With OFR2, we obtain for TiCu2Al3 (P4/mmm) a unit cell volume of 82.88 Å³ and a number of atoms in the cell of 6. With BEEF-vdW, we obtain for Hf6Ga2C (P4/mmm) a unit cell volume of 169.6 Å³ and a number of atoms in the cell of 9. With r2SCAN+rVV10, we obtain for Cs3Tm2BiSe6 (C2/m) a cell volume V (24 atoms) of 763.2 Å³. Calculations on Sn2SSeTe2 (Pm) with BEEF-vdW yield a unit cell volume of 187.5 Å³ and a number of atoms in the cell of 6. With SCAN, we obtain for Sr2CaTe3 (P-3m1) a volume of the unit cell (6 atoms) of 215.3 Å³. Calculations on SrAl2SnO6 (R32) with GGA-PBE yield a unit cell volume (hexagonal axes) of 323.1 Å³ and a number of formula units Z of 3. Calculations on Cu2CaCl4 (P-42m) with r²SCAN yield a volume of the conventional unit cell of 174.0 Å³ and a number of atoms in the cell of 7. With r2SCAN+rVV10, we obtain for beta-InSe (P63/mmc) a volume of the conventional unit cell of 236.6 Å³, a number of atoms in the cell of 8 and a volume per atom of 29.57 Å³.